Calculated properties

We ran r2SCAN+rVV10 with HSE06 band edges on P-3m1 HfS2(0001)/R-3m CdCN2(11-20) and found that its barrier height for holes going from HfS2 to CdCN2 is -0.98 eV and its barrier height for electrons going from CdCN2 to HfS2 is -2.73 eV.
We ran r2SCAN+rVV10 with HSE06 band edges on P63mc CdSe(10-10)/P42/nmc ZrO2(101), coincidence cell 3 and found that its barrier height for holes going from CdSe to ZrO2 is 2.53 eV and its barrier height for electrons going from ZrO2 to CdSe is -1.71 eV.
When R-3m CdCl2(0001)/P-3m1 SrMg2As2(0001) is calculated with r2SCAN+rVV10 with HSE06 band edges, the barrier height for holes going from CdCl2 to SrMg2As2 is -4.67 eV and the barrier height for electrons going from SrMg2As2 to CdCl2 is -1.67 eV.